Simulation summary

compound  symmetry  method  result
tetragonal Pt₅Ag  P4/mmm  HSE  unit cell volume 92.91 Å³; number of atoms in the cell 6; volume per atom 15.48 Å³
monoclinic ordered SnSe₀.₂₅S₀.₂₅Te₀.₅  Pm  r²SCAN  unit cell volume 245.7 Å³; number of atoms in the cell 8; volume per atom 30.71 Å³
orthorhombic AlB₂N₃  Imm2  LDA  unit cell volume (12 atoms) 85.66 Å³
rock salt CdS  -  r²SCAN  unit cell volume (Z = 4) 162.7 Å³; volume per atom 20.34 Å³
SnI2  P-3m1  r2SCAN+rVV10  unit cell volume (3 atoms) 121.9 Å³; volume per atom 40.63 Å³
tetragonal Pb₂SnNbO₆  P4/mmm  GGA-PBEsol  unit cell volume 135.4 Å³; number of atoms in the cell 10
LaTe2S  Cmcm  r2SCAN+rVV10  cell volume V 508.0 Å³; number of atoms in the cell 16
SnZrSe4  P-3m1  LDA  unit cell volume (12 atoms) 288.2 Å³; volume per atom 24.01 Å³
Hf3ZrRu4  Pmmm  PET-OMAD-S (machine-learned potential)  volume of the conventional unit cell 132.6 Å³; number of formula units Z 1
monoclinic MgZr₃Co₃Ru  Cm  r²SCAN  unit cell volume (16 atoms) 255.2 Å³
monoclinic Mg₃Zn₅O₈  Cm  PET-MAD-S 1.6+D3(BJ) (machine-learned potential)  volume of the conventional unit cell 373.4 Å³; number of formula units Z 2
BaPb  Cmcm  GGA-PBEsol  cell volume V 322.1 Å³; number of atoms in the cell 8
hexagonal SrRuZn  P6̄m2  r²SCAN  conventional cell volume 68.54 Å³; number of atoms in the cell 3
tetragonal MgCuZnCdSe₄  I4̄  BEEF-vdW  volume of the unit cell (16 atoms) 412.7 Å³
LaSc2NO2  P-3m1  HISS  cell volume 76.71 Å³; number of atoms in the cell 6
monoclinic RhCuAl₄  C2/m  r²SCAN  conventional cell volume (12 atoms) 168.1 Å³
Sc4Zn  C2/m  GGA-PBEsol  volume of the conventional unit cell (10 atoms) 215.5 Å³
alpha-NaAlH₄  -  PBE+D3  conventional cell volume 267.7 Å³; number of atoms in the cell 24
rhombohedral WSSe  R3m  GFN1-xTB (tight binding)  unit cell volume (hexagonal axes, Z = 3) 157.8 Å³
orthorhombic Ru₂PtGa₃  Cmmm  r²SCAN  conventional cell volume (12 atoms) 165.9 Å³; volume per atom 13.82 Å³
cubic RhSn₂  Fm3̄m  HSE12s  volume of the conventional unit cell 250.9 Å³; number of formula units Z 4
hexagonal BaIn₂SbP  P6₃mc  MACE-MPA-0 (machine-learned potential)  cell volume V 329.6 Å³; number of atoms in the cell 10
Ni2AsBr  P-6m2  MACE-MPA-0 (machine-learned potential)  unit cell volume 67.85 Å³; number of formula units Z 1; volume per atom 16.96 Å³
orthorhombic La₃BS₆  Cmc2₁  r²SCAN  volume of the unit cell (Z = 4) 991.6 Å³